Calculated properties

When Mg2Te3O8 (C2/c, monoclinic) is calculated with r2SCAN meta-GGA, the average Bader charge of Mg is 1.77 e, the average Bader charge of Te is 2.37 e and the average Bader charge of O is -1.33 e.

We ran r²SCAN+rVV10 on CaAgTl2Cl5 (Cmc21, orthorhombic) and found that its electron effective mass is 0.69 m_e.

When orthorhombic CuSrO2 is calculated with GW (G0W0 from r²SCAN), the Z(VBM) is 0.68 and the quasiparticle weight at the conduction band minimum is 0.63.

We ran r2SCAN meta-GGA on InCuSeS (Cc, monoclinic) and found that its convex hull distance ΔE_hull is 2 meV/atom, its crystal binding energy relative to isolated atoms is 3.54 eV/atom and its theoretical density is 5.26 g/cm3.

When W3Ca3N5 (P-1, triclinic) is calculated with r2SCAN meta-GGA, the K0 is 116 GPa.

We ran PET-MAD, by classical dynamics on Sc2O (I41/amd, tetragonal) (temperature: 1600) and found that its mean linear thermal expansion coefficient from 300 to 1600 K by molecular dynamics with a universal interatomic potential is 17.1 ×10⁻⁶ K⁻¹.

When TiIn3Sc3S8 (R-3m, rhombohedral) is calculated with r2SCAN meta-GGA, the Ti–S nearest-neighbor distance is 2.47 Å, the Sc–S nearest-neighbor distance is 2.56 Å and the In–S nearest-neighbor distance is 3.08 Å.

When C10H8CaCuO11 (C2/c) is calculated with r²SCAN+rVV10 shifted to the HSE06 gap, the zero-frequency electronic refractive index is 1.66, the clamped-ion dielectric permittivity ε(∞) is 2.74, the n at 589 nm is 1.68, the double refraction at long wavelengths is 0.189, the Δn(589 nm) is 0.207 and the Abbe number Vd is 34.

When ordered NiSi1.5Ge0.5 (Pn-3m, cubic) is calculated with MACE-MPA-0 (machine-learned potential), the cell volume per atom is 14.1 Å3/atom.

When Zn3Rh4V (Pmmm, orthorhombic) is calculated with r2SCAN meta-GGA (remark: metallic, and in good metals electrons carry most of the heat), the Pugh's ratio B/G is 2.82, the longitudinal sound velocity vL is 5.41 km/s, the shear-wave speed cs is 2.65 km/s, the average elastic wave velocity vm is 2.98 km/s, the Debye temperature (ΘD) is 374 K and the κph,min is 1.1 W/(m K).

We ran r²SCAN+rVV10 on CaSbS2Br (C2/m, monoclinic) and found that its intralayer electron effective mass is 0.32 m_e, its electron effective mass mn* (density of states) is 1.4 m_e, its conduction band effective density of states Nc at 300 K is 4.2e+19 cm^-3, its energy separation to the next conduction band is 0.83 eV, its valence-band hole effective mass is 2.3 m_e and its hole mass mh along the layers is 2.5 m_e.

We ran r²SCAN with HSE06's shift on glassy Zn0.58Sn0.42O1.42 (remark: a learned potential made the glass) and found that its refractive index n at λ = 633 nm is 2.086.